compound & symmetry & method & calculated offset of the absorption onset above the band gap [eV] & threshold energy for direct absorption of 10 per micrometer [eV] & α$_{dir}$(589 nm) [per μm] & ideal solar cell efficiency for a 0.5 μm thick absorber with direct absorption only [%] \\
\hline
In$_{3}$Rb$_{2}$ & I4/mmm & r2SCAN shifted to the HSE06 gap & 0.20 & 1.01 & 78 & 12.7 \\
yttrium dichloride & R3m & r2SCAN+rVV10 shifted to the HSE06 gap & 1.05 & 2.23 & 5.9 & 7.8 \\
UCuRbS$_{4}$ & P$\bar{1}$ & r2SCAN shifted to the HSE06 gap & 0.09 & 1.75 & 19 & 29.4 \\
RbNaLiP & R3m & r2SCAN+rVV10 shifted to the HSE06 gap & 0.07 & 2.13 & 9.7 & 19.4 \\
PbLi$_{2}$GeTe$_{4}$ & Cm & r2SCAN+rVV10 shifted to the HSE06 gap & 0.51 & 2.10 & 10 & 19.8 \\
infinite-layer CuCaO$_{2}$ & - & r2SCAN shifted to the HSE06 gap & 0.84 & 3.24 & 0.00 & 1.9 \\
C$_{18}$H$_{17}$N$_{3}$ & P$\bar{1}$ & r2SCAN+rVV10 shifted to the HSE06 gap & 0.02 & 2.33 & 0.00 & 15.3 \\
AgYSrSe$_{2}$S & Cmcm & r2SCAN shifted to the HSE06 gap & 0.43 & 3.46 & 0.00 & 6.4 \\
RuCoSr$_{4}$O$_{8}$ & Cmmm & r2SCAN+U shifted to the HSE06 gap & 0.26 & 3.54 & 0.00 & 6.2 \\
copper(I) tetrathiophosphate & Pmn2$_{1}$ & r2SCAN shifted to the HSE06 gap & 0.17 & 2.82 & 0.00 & 13.2 \\
Cd$_{2}$K$_{2}$Te$_{2}$S & C2/m & r2SCAN+rVV10 shifted to the HSE06 gap & 0.06 & 2.92 & 0.00 & 12.2 \\
Zn$_{2}$Ag$_{2}$TeO$_{6}$ & C2/m & r2SCAN shifted to the HSE06 gap & 1.29 & 4.72 & 0.00 & 1.9 \\